Simulation summary

Within DFT-r2SCAN, Ta2La3N6 (I4/mmm) (remark: without LO-TO splitting) is found to have a highest optical phonon frequency at Γ of 715 1/cm. Ru2O5 (C2/c) was studied in DFT-HSE06, where its largest principal hole effective mass equals 5.1 mₑ, its m*_DOS,h equals 5.4 mₑ and its valence band effective density of states Nv at 300 K equals 3.2e+20 per cm³. Within DFT (LDA), CsCl-type BiTh (remark: doubtful: it includes the strain energy of another functional's geometry) is found to have an energy per atom referenced to the R-3m atomic arrangement of -306.2 meV/atom. Within DFT-r2SCAN, AuTiSc2O (P4/mmm) is found to have a magnitude of the Ti quadrupole coupling constant of 21.8 MHz, a max. NQR freq. (Ti) of 4.66 MHz, a Vzz(O) of 0.81 ×10²¹ V/m², an O-site field-gradient asymmetry parameter of 0.00, a magnitude of the O quadrupole coupling constant of 0.499 MHz and a max. NQR freq. (O) of 0.150 MHz. Within Boltzmann equation in r²SCAN+rVV10, CdCs2GeTe4 (Pca21) (temperature: 300) is found to have a mean phonon Γ/ω (r2SCAN+vdW, 300 K) of 6.5 % and a wave-like tunneling fraction of the lattice thermal conductivity at 300 K from r2SCAN with van der Waals corrections of 68 %. Within r²SCAN+rVV10, gamma-PdCl2 (P21/c) is found to have a closest Pd–Cl contact distance of 2.31 angstrom. GaCuIrMn (F-43m) was studied in DFT-r2SCAN, where its calculated bandgap equals 0.0 eV. Sn6S2SeTe3 (C2/m) was studied in PET-MAD-S 1.6 (machine-learned potential), where its lowest ω_opt(Γ) (< 0 if imaginary) equals -77.57 1/cm. Within MACE-MPA-0 (machine-learned potential), Rh2La2SiGeN2 (Imma) (under 2.5 GPa pressure) is found to have an atomic volume of 17 Å³/atom. Within DFT-r2SCAN, Al6Ga2Rh (P-62m) is found to have a L* value of 88, a CIELAB a* of -2, a b* value of 2 and a CIELAB chroma C* of 2. MoNbVP3 (R3) (-0.8% biaxial strain parallel to (0001)) was studied in SevenNet-0 (machine-learned potential), where its E_strain equals 1.073 meV/atom and its ⟨σ∥⟩ (tension positive) equals -1.477 GPa. Within r²SCAN+rVV10 and r²SCAN, In3AsSe2S (Pmn21) is found to have an average electronic dielectric constant of 7.51. Within HSE12s, Ru3Ta2Zr (P4/mmm) is found to have a calculated bandgap of 0.0 eV. Cd2Ge2AsP3 (C2) was studied in DFT-r2SCAN (remark: signs depend on the cell's orientation), where its piezoelectric strain coefficient d14 equals -2.2 pC/N, its piezoelectric strain coefficient d16 equals 0.0 pC/N, its piezoelectric strain coefficient d21 equals -0.9 pC/N, its piezoelectric strain coefficient d22 equals -0.3 pC/N, its piezoelectric strain coefficient d23 equals 1.4 pC/N and its piezoelectric strain coefficient d25 equals 0.6 pC/N. The (10-1) surface of Dy2Tm3S6 (C2/m) was studied in DFT-r2SCAN (remark: on (10−1), N next to Tm, H to Dy and Tm), where its r2SCAN NH3* dissociation barrier equals 1.80 eV, its dissociative adsorption barrier of gas-phase NH3 (r2SCAN) equals 0.77 eV, its r2SCAN dissociative adsorption energy of NH3 (adjacent fragments) equals -0.64 eV and its r2SCAN transition-state energy for NH3 dissociation equals 0.765 eV. Within PET-OMat-S (machine-learned potential), InHgAgS3 (Cm) (remark: without LO-TO splitting) is found to have a highest optical phonon frequency at Γ of 305 1/cm.